DFT results

Q: What does r²SCAN+U give for CaFe2TeO6 [Cmc21]?
A: The unit cell volume (Z = 4) is 511.6 Å³.

Q: What does GGA-PBEsol give for HfO3Zn [R3c, No. 161]?
A: The unit-cell volume (hexagonal axes) is 342.5 Å³ and the number of formula units Z is 6.